DFT results

CsCl-type LiPd in Pm-3m, +3% biaxial strain in the (111) plane, other dimensions held
functional: DFT (r2SCAN)
wavenumber of the lowest-lying optical phonon at the Brillouin zone centre (negative if imaginary): 333.1 1/cm

BaLaFeTaO6 in I-4
functional: MACE-MPA-0 (machine-learned potential)
wavenumber of the lowest-lying optical phonon at the Brillouin zone centre (negative if imaginary): -104.5 1/cm

MgY2Rh2 in Immm
functional: DFT (r2SCAN)
wavenumber of the lowest-lying optical phonon at the Brillouin zone centre (negative if imaginary): 101.3 1/cm

Cu2NiSiO4 in P2/m, -0.8% [001] uniaxial strain
functional: hybrid DFT (HSE06)
wavenumber of the lowest-lying optical phonon at the Brillouin zone centre (negative if imaginary): 107.6 1/cm

Ni3AuSn3 in Cm
functional: MACE-MPA-0 (machine-learned potential)
wavenumber of the lowest-lying optical phonon at the Brillouin zone centre (negative if imaginary): 62.33 1/cm

Cd3Zn3S4Se2 in P3m1
functional: Stillinger-Weber (force field)
wavenumber of the lowest-lying optical phonon at the Brillouin zone centre (negative if imaginary): 39.24 1/cm

BaTa2O6 in C2/m
functional: DFT-PBEsol
wavenumber of the lowest-lying optical phonon at the Brillouin zone centre (negative if imaginary): 79.25 1/cm
average high-frequency dielectric constant: 3.952
direction-averaged n(0): 1.988

ordered HgS0.75Se0.25 in Cm
functional: DFT (r2SCAN)
wavenumber of the lowest-lying optical phonon at the Brillouin zone centre (negative if imaginary): 17.31 1/cm

MgTi3Ir4 in R-3m
functional: SevenNet-0 (machine-learned potential)
wavenumber of the lowest-lying optical phonon at the Brillouin zone centre (negative if imaginary): 50.32 1/cm

MgHf2Au3 in P4/mmm
functional: N12
wavenumber of the lowest-lying optical phonon at the Brillouin zone centre (negative if imaginary): 59.68 1/cm

LaBiO4 in C2/c
functional: DFT (r2SCAN)
wavenumber of the lowest-lying optical phonon at the Brillouin zone centre (negative if imaginary): 92.54 1/cm
average high-frequency dielectric constant: 5.040
direction-averaged n(0): 2.245

Pb4CdSTe4 in R-3m
functional: DFT (LDA)
wavenumber of the lowest-lying optical phonon at the Brillouin zone centre (negative if imaginary): 33.25 1/cm

GeSn10C in P3m1
functional: DFT (r2SCAN)
wavenumber of the lowest-lying optical phonon at the Brillouin zone centre (negative if imaginary): 24.84 1/cm

ordered BBr0.5I2.5 in Pm
functional: optB88-vdW
wavenumber of the lowest-lying optical phonon at the Brillouin zone centre (negative if imaginary): 33.89 1/cm

Ni5Pb in Cmmm, using the Ni5Ge cell parameters
functional: DFT (r2SCAN)
wavenumber of the lowest-lying optical phonon at the Brillouin zone centre (negative if imaginary): 141.1 1/cm

Ru3Ga in Fm-3m
functional: HSE12s
wavenumber of the lowest-lying optical phonon at the Brillouin zone centre (negative if imaginary): 139.4 1/cm